DFT results

[r²SCAN] monoclinic Y3CoAl (#12): ⟨μ_spin(Co)⟩ within atomic spheres = 1.14 μ_B